DFT results

With PBE, we obtain for Sn2FeSr3Sb (Cmce) a unit-cell volume (56 atoms) of 1891 Å³.
Calculations on alpha-tin with MACE-MPA-0 (machine-learned potential) yield a unit-cell volume (8 atoms) of 286.4 Å³.
Calculations on Ba2SiSe5 (Cm) with MS-B86bl yield a unit-cell volume (Z = 2) of 519.9 Å³.
Calculations on Ni2Pt2GeSi (P4mm) with HSE06 yield a unit-cell volume of 77.89 Å³, a number of formula units Z of 1 and a volume per atom of 12.98 Å³.
Calculations on ScCu2Ag3 (Imm2) with PET-MAD-S 1.6 (machine-learned potential) yield a unit-cell volume (Z = 2) of 194.7 Å³.
With r²SCAN, we obtain for RuNiScY (P4mm) a unit-cell volume (Z = 1) of 70.52 Å³.
With r²SCAN, we obtain for HfAgZn11 (C2/m) a unit-cell volume of 385.8 Å³ and a number of atoms in the cell of 26.
Calculations on mercurous azide (HgN3) (P21/c) with rev-vdW-DF2 yield a unit-cell volume (16 atoms) of 264.4 Å³.
With r²SCAN, we obtain for ReRb2F6 (Fm-3m) a unit-cell volume of 647.3 Å³, a number of atoms in the cell of 36 and a volume per atom of 17.98 Å³.
Calculations on YLiS2O8 (Amm2) with MACE-MPA-0 (machine-learned potential) yield a unit-cell volume (24 atoms) of 290.5 Å³.
With r²SCANh, we obtain for Sc2Be15Ge15N32 (P1) a unit-cell volume of 604.2 Å³ and a number of atoms in the cell of 64.
Calculations on PtRhSb (Pnma) with r²SCAN yield a unit-cell volume of 205.7 Å³ and a number of atoms in the cell of 12.
Calculations on MgAg (R-3m) with SevenNet-l3i5 (machine-learned potential) yield a unit-cell volume (hexagonal axes) of 114.0 Å³ and a number of atoms in the cell of 6.
With r²SCAN+rVV10, we obtain for C8H6Br4 (P-1) a unit-cell volume (36 atoms) of 511.9 Å³.
With r²SCAN, we obtain for Pd4VMg (P4/mmm) a unit-cell volume (Z = 1) of 89.64 Å³.
Calculations on CrVLi2O4 (C2/m) with PET-OMat-S (machine-learned potential) yield a unit-cell volume (16 atoms) of 149.4 Å³ and a volume per atom of 9.338 Å³.
With revPBE, we obtain for lanthanum copper oxytelluride (LaCuOTe) (P4/nmm) a unit-cell volume (8 atoms) of 169.8 Å³.
Calculations on Ga4InAlPAs5 (Pmm2) with GFN1-xTB (tight binding) yield a unit-cell volume (12 atoms) of 282.4 Å³.
With rev-vdW-DF2, we obtain for VNb3Se10 (Pm) a unit-cell volume of 356.2 Å³ and a number of atoms in the cell of 14.
With HSE06, we obtain for Y2B3C (Imm2) a unit-cell volume of 134.4 Å³ and a number of atoms in the cell of 12.
With LDA, we obtain for TaInSn2O6 (P4/mmm) a unit-cell volume (Z = 1) of 132.6 Å³.
With r²SCAN-L, we obtain for InTe (Fm-3m) a unit-cell volume of 245.4 Å³ and a number of atoms in the cell of 8.
With r²SCAN+rVV10, we obtain for V2NbNaO8 (Pmn21) a unit-cell volume (24 atoms) of 300.7 Å³.
With rigid-ion Morse (force field), we obtain for ilmenite-type calcium stannate a unit-cell volume (hexagonal axes) of 401.2 Å³, a number of atoms in the cell of 30 and a volume per atom of 13.37 Å³.